When Zn6STe5 [No. 1] is calculated with r²SCAN, the unit cell volume is 322.3 Å³, the number of formula units Z is 1 and the volume per atom is 26.86 Å³.
When Ti3Ta3C4Si2 [No. 156] is calculated with AM05, the unit cell volume (Z = 1) is 146.4 Å³.
When Y3PSbAs [No. 12] is calculated with PET-OMAD-S (machine-learned potential), the unit cell volume is 592.3 Å³ and the number of atoms in the cell is 24.
When Pd2AgCu [No. 225] is calculated with PET-OMat-S (machine-learned potential), the unit cell volume is 242.9 Å³, the number of formula units Z is 4 and the volume per atom is 15.18 Å³.
When double perovskite strontium magnesium molybdate [No. 87] is calculated with r²SCAN, the unit cell volume (20 atoms) is 246.0 Å³.
When Ba2LaSbO6 [No. 148] is calculated with r²SCAN, the unit cell volume (hexagonal axes) is 484.0 Å³, the number of formula units Z is 3 and the volume per atom is 16.13 Å³.
We ran r²SCAN on Y2MgIr3Ga4 [No. 115] and found that its unit cell volume is 182.8 Å³ and its number of formula units Z is 1.
We ran r²SCAN on HgReF6 [No. 148] and found that its unit cell volume (hexagonal axes, 24 atoms) is 355.2 Å³.